Computed values

CsCl-type ScIr by r2SCAN + spin-orbit coupling (remark: The undoped crystal's own electrons and holes change the coefficient by 10 μV/K or more up to 10²⁰ per cm³ at 300 K, up to 10²¹ at 600 K and up to 10²¹ at 900 K, and the second set's often at heavier doping and lower temperature too. Those values, of which some even have their sign reversed, hang on the overlap, and on giving electrons and holes the same relaxation time. HSE06 gives these bands no gap) -> undoped carriers of each sign (300 K) 5.8e+20 per cm³, undoped carriers of each sign (600 K) 6.6e+20 per cm³, undoped carriers of each sign (900 K) 8.2e+20 per cm³
Ag3SF (space group R3) by HSE06 + spin-orbit coupling -> undoped carriers of each sign (900 K) 1.4e+16 per cm³
calcium bismuth oxide Ca₄Bi₂O (space group I4/mmm, #139) by HSE06 + spin-orbit coupling -> undoped carriers of each sign (600 K) 3.3e+15 per cm³, undoped carriers of each sign (900 K) 1.2e+17 per cm³
niobium rhodium germanide NbRhGe (space group F4̄3m, #216) by HSE06 + spin-orbit coupling -> undoped carriers of each sign (900 K) 4.1e+16 per cm³
BiMgTeO₆ (space group P3̄1c, #163) by HSE06 + spin-orbit coupling -> undoped carriers of each sign (300 K) 4.6e+20 per cm³, undoped carriers of each sign (600 K) 7e+20 per cm³, undoped carriers of each sign (900 K) 9.6e+20 per cm³
GeTeSe (space group Immm, #71) by r2SCAN + spin-orbit coupling (remark: The undoped crystal's own electrons and holes change the coefficient by 10 μV/K or more up to 10²¹ per cm³ at 300 K, up to 10²¹ at 600 K and up to 10²¹ at 900 K, and the second set's often at heavier doping and lower temperature too. Those values hang on the overlap, and on giving electrons and holes the same relaxation time. r2SCAN can close a real gap) -> undoped carriers of each sign (300 K) 4e+20 per cm³, undoped carriers of each sign (600 K) 4.6e+20 per cm³, undoped carriers of each sign (900 K) 5.5e+20 per cm³
ordered AlSb₀.₅As₀.₅ (space group P4̄m2, #115) by HSE06 + spin-orbit coupling -> undoped carriers of each sign (600 K) 2e+14 per cm³, undoped carriers of each sign (900 K) 1.9e+16 per cm³
ruthenium bismuth iodide RuBi₄I₂ (space group I4/m, #87) by r2SCAN + spin-orbit coupling (remark: The undoped crystal's own electrons and holes change the coefficient by 10 μV/K or more up to 10¹⁹ per cm³ at 600 K and up to 10²⁰ at 900 K, and the second set's often at heavier doping and lower temperature too. Those values, of which some even have their sign reversed, hang on the gap, and on giving electrons and holes the same relaxation time. r2SCAN usually makes a gap too narrow. HSE06 gives these bands a gap of 0.83 eV) -> undoped carriers of each sign (600 K) 9.3e+17 per cm³, undoped carriers of each sign (900 K) 1.2e+19 per cm³
strontium boride SrB₆ (space group Pm3̄m, #221) by HSE06 + spin-orbit coupling -> undoped carriers of each sign (300 K) 5.1e+15 per cm³, undoped carriers of each sign (600 K) 8.3e+17 per cm³, undoped carriers of each sign (900 K) 6e+18 per cm³
Al₂SiSe (space group I4̄2d, #122) by HSE06 + spin-orbit coupling -> undoped carriers of each sign (900 K) 2.6e+15 per cm³
ordered Mg₀.₂₅Hg₀.₅Cd₀.₂₅Se (space group I4̄2m, #121) by r2SCAN + spin-orbit coupling (remark: The undoped crystal's own electrons and holes change the coefficient by 10 μV/K or more up to 10¹⁸ per cm³ at 600 K and up to 10¹⁹ at 900 K, and the second set's often at heavier doping and lower temperature too. Those values, of which some even have their sign reversed, hang on the gap, and on giving electrons and holes the same relaxation time. r2SCAN usually makes a gap too narrow. HSE06 gives these bands a gap of 1.03 eV) -> undoped carriers of each sign (600 K) 4.2e+16 per cm³, undoped carriers of each sign (900 K) 5.9e+17 per cm³
ordered Bi₂Se₂.₅S₀.₅ (space group C2/m, #12) by r2SCAN + spin-orbit coupling (remark: The undoped crystal's own electrons and holes change the coefficient by 10 μV/K or more up to 10²⁰ per cm³ at 300 K, up to 10²¹ at 600 K and up to 10²¹ at 900 K, and the second set's often at heavier doping and lower temperature too. Those values, of which some even have their sign reversed, hang on the overlap, and on giving electrons and holes the same relaxation time. r2SCAN can close a real gap. HSE06 gives these bands a gap of 0.07 eV) -> undoped carriers of each sign (300 K) 2.9e+19 per cm³, undoped carriers of each sign (600 K) 7.8e+19 per cm³, undoped carriers of each sign (900 K) 1.5e+20 per cm³
cadmium zinc oxide Cd₂ZnO₃ (space group Imm2, #44) by HSE06 + spin-orbit coupling -> undoped carriers of each sign (900 K) 2.8e+16 per cm³
barium lead oxide BaPbO₃ (space group Imma, #74) by r2SCAN + spin-orbit coupling (remark: The undoped crystal's own electrons and holes change the coefficient by 10 μV/K or more up to 10¹⁸ per cm³ at 300 K, up to 10²⁰ at 600 K and up to 10²⁰ at 900 K, and the second set's often at heavier doping and lower temperature too. Those values, of which some even have their sign reversed, hang on the gap, and on giving electrons and holes the same relaxation time. r2SCAN usually makes a gap too narrow. HSE06 gives these bands a gap of 0.49 eV) -> undoped carriers of each sign (300 K) 1.7e+17 per cm³, undoped carriers of each sign (600 K) 7.4e+18 per cm³, undoped carriers of each sign (900 K) 3.4e+19 per cm³
CaLa2Te4 (space group I-42d) by HSE06 + spin-orbit coupling -> undoped carriers of each sign (900 K) 6.4e+15 per cm³
CsSb2S4 (space group P-1) by HSE06 + spin-orbit coupling -> undoped carriers of each sign (900 K) 8.9e+14 per cm³